Computed values

- SrVAsO6 (P-31c), holes: r2SCAN with spin–orbit coupling (remark: The holes are so heavy that they may hop rather than move in bands, which the calculation assumes) Seebeck coefficient at 600 K (doping 1e+18 per cm³) 852 μV/K, Seebeck coefficient at 600 K (doping 1e+19 per cm³) 653 μV/K, Seebeck coefficient at 600 K (doping 1e+20 per cm³) 455 μV/K, Seebeck coefficient at 600 K (doping 1e+21 per cm³) 259 μV/K
- indium monosulfide (InS) (P63/mmc), negative charge carriers (e⁻): HSE06 with spin–orbit coupling Seebeck coefficient at 600 K (doping 1e+18 per cm³) -371 μV/K, Seebeck coefficient at 600 K (doping 1e+19 per cm³) -186 μV/K, Seebeck coefficient at 600 K (doping 1e+20 per cm³) -75 μV/K
- HfIr3B4 (P63/m), p-type transport: r2SCAN with spin–orbit coupling (remark: The undoped crystal's own electrons and holes change the coefficient by 10 μV/K or more up to 10²¹ per cm³ at 300 K, up to 10²¹ at 600 K and up to 10²¹ at 900 K, and the second set's often at heavier doping and lower temperature too. Those values, of which some even have their sign reversed, hang on the overlap, and on giving electrons and holes the same relaxation time. r2SCAN can close a real gap. HSE06 gives these bands no gap) Seebeck coefficient at 600 K (doping 1e+18 per cm³) 2 μV/K, Seebeck coefficient at 600 K (doping 1e+19 per cm³) 1 μV/K, Seebeck coefficient at 600 K (doping 1e+20 per cm³) 1 μV/K, Seebeck coefficient at 600 K (doping 1e+21 per cm³) -8 μV/K